With SCAN, we obtain for SnGePb4 (space group Cm) a cell volume V of 440.0 Å³ and a number of atoms in the cell of 12.
Calculations on ScRhIr2B (space group P4/mmm) with DFT-r2SCAN yield a unit cell volume (5 atoms) of 69.35 Å³.